Calculated properties

| Crystal | Space group | Method | Colour CIELAB (L*) | Colour CIELAB (a*) | Colour CIELAB (b*) | Colour CIELAB (C*) |
|---|---|---|---|---|---|---|
| Au5Hf | No. 12 | r2SCAN | 74 | 3 | 2 | 4 |
| Ga3InAu4Ba2 | No. 115 | r2SCAN | 86 | 1 | 3 | 3 |